Simulation summary

ordered Mg<sub>0.125</sub>Zn<sub>0.875</sub>O [P3m1] by r2SCAN => lattice thermal conductivity κ<sub>a</sub> at 300 K from r2SCAN BTE calculations 27.21 W/m·K, phonon thermal conductivity along b at 300 K from r²SCAN Boltzmann transport calculations 27.21 W/m·K, κ<sub>ph</sub> ∥ c (300 K, BTE, r2SCAN) 32.10 W/m·K, r2SCAN BTE mean free path Λ<sub>50</sub> at 50% thermal conductivity accumulation at 300 K 152.3 nm, isotopically pure average lattice thermal conductivity at 300 K (r2SCAN, BTE) 31.23 W/m·K, 4-phonon to total scattering rate ratio for heat-carrying modes (phonon BTE, r2SCAN, 300 K) 9.9 %
ZrSnO<sub>4</sub> [Pca2<sub>1</sub>] by r2SCAN => lattice thermal conductivity κ<sub>a</sub> at 300 K from r2SCAN BTE calculations 7.90 W/m·K, phonon thermal conductivity along b at 300 K from r²SCAN Boltzmann transport calculations 10.13 W/m·K, κ<sub>ph</sub> ∥ c (300 K, BTE, r2SCAN) 10.30 W/m·K, r2SCAN BTE mean free path Λ<sub>50</sub> at 50% thermal conductivity accumulation at 300 K 46.5 nm, isotopically pure average lattice thermal conductivity at 300 K (r2SCAN, BTE) 9.62 W/m·K, 4-phonon to total scattering rate ratio for heat-carrying modes (phonon BTE, r2SCAN, 300 K) 2.6 %
CdSe [P3<sub>2</sub>21] by r²SCAN+rVV10 => lattice thermal conductivity κ<sub>a</sub> at 300 K from r2SCAN BTE calculations 0.70 W/m·K, phonon thermal conductivity along b at 300 K from r²SCAN Boltzmann transport calculations 0.70 W/m·K, κ<sub>ph</sub> ∥ c (300 K, BTE, r2SCAN) 0.79 W/m·K, r2SCAN BTE mean free path Λ<sub>50</sub> at 50% thermal conductivity accumulation at 300 K 2.8 nm, isotopically pure average lattice thermal conductivity at 300 K (r2SCAN, BTE) 0.73 W/m·K, 4-phonon to total scattering rate ratio for heat-carrying modes (phonon BTE, r2SCAN, 300 K) 30.0 %; vs experimental value: CdSe (hexagonal, P63mc): thermal conductivity = 6.9 W/(m K) (single crystal, along c); CdSe (hexagonal, point group 6mm, P63mc): thermal conductivity = 6.2 W/(m K) (single crystal, in the basal plane, 293 K)
CdGaPS [R3m] by r²SCAN+rVV10 => lattice thermal conductivity κ<sub>a</sub> at 300 K from r2SCAN BTE calculations 20.85 W/m·K, phonon thermal conductivity along b at 300 K from r²SCAN Boltzmann transport calculations 20.85 W/m·K, κ<sub>ph</sub> ∥ c (300 K, BTE, r2SCAN) 15.56 W/m·K, r2SCAN BTE mean free path Λ<sub>50</sub> at 50% thermal conductivity accumulation at 300 K 106.6 nm, isotopically pure average lattice thermal conductivity at 300 K (r2SCAN, BTE) 20.14 W/m·K, 4-phonon to total scattering rate ratio for heat-carrying modes (phonon BTE, r2SCAN, 300 K) 18.1 %
Sr<sub>3</sub>SiO<sub>5</sub> [P4/ncc] by r2SCAN => lattice thermal conductivity κ<sub>a</sub> at 300 K from r2SCAN BTE calculations 1.93 W/m·K, phonon thermal conductivity along b at 300 K from r²SCAN Boltzmann transport calculations 1.93 W/m·K, κ<sub>ph</sub> ∥ c (300 K, BTE, r2SCAN) 1.54 W/m·K, r2SCAN BTE mean free path Λ<sub>50</sub> at 50% thermal conductivity accumulation at 300 K 6.6 nm, isotopically pure average lattice thermal conductivity at 300 K (r2SCAN, BTE) 1.82 W/m·K, 4-phonon to total scattering rate ratio for heat-carrying modes (phonon BTE, r2SCAN, 300 K) 18.1 %
SbAsTe3 [C2/m] by r²SCAN+rVV10 => lattice thermal conductivity κ<sub>a</sub> at 300 K from r2SCAN BTE calculations 0.51 W/m·K, phonon thermal conductivity along b at 300 K from r²SCAN Boltzmann transport calculations 1.77 W/m·K, κ<sub>ph</sub> ∥ c (300 K, BTE, r2SCAN) 0.91 W/m·K, r2SCAN BTE mean free path Λ<sub>50</sub> at 50% thermal conductivity accumulation at 300 K 12.6 nm, isotopically pure average lattice thermal conductivity at 300 K (r2SCAN, BTE) 1.06 W/m·K, 4-phonon to total scattering rate ratio for heat-carrying modes (phonon BTE, r2SCAN, 300 K) 9.7 %
Zr<sub>3</sub>MoN<sub>6</sub> [Cmc2<sub>1</sub>] by r2SCAN => lattice thermal conductivity κ<sub>a</sub> at 300 K from r2SCAN BTE calculations 7.51 W/m·K, phonon thermal conductivity along b at 300 K from r²SCAN Boltzmann transport calculations 5.02 W/m·K, κ<sub>ph</sub> ∥ c (300 K, BTE, r2SCAN) 7.83 W/m·K, r2SCAN BTE mean free path Λ<sub>50</sub> at 50% thermal conductivity accumulation at 300 K 42.8 nm, isotopically pure average lattice thermal conductivity at 300 K (r2SCAN, BTE) 6.86 W/m·K, 4-phonon to total scattering rate ratio for heat-carrying modes (phonon BTE, r2SCAN, 300 K) 3.2 %
AgCd<sub>2</sub>GaS<sub>4</sub> [Pmn2<sub>1</sub>] by r²SCAN+rVV10 => lattice thermal conductivity κ<sub>a</sub> at 300 K from r2SCAN BTE calculations 1.80 W/m·K, phonon thermal conductivity along b at 300 K from r²SCAN Boltzmann transport calculations 1.62 W/m·K, κ<sub>ph</sub> ∥ c (300 K, BTE, r2SCAN) 1.89 W/m·K, r2SCAN BTE mean free path Λ<sub>50</sub> at 50% thermal conductivity accumulation at 300 K 64.9 nm, isotopically pure average lattice thermal conductivity at 300 K (r2SCAN, BTE) 1.78 W/m·K, 4-phonon to total scattering rate ratio for heat-carrying modes (phonon BTE, r2SCAN, 300 K) 26.8 %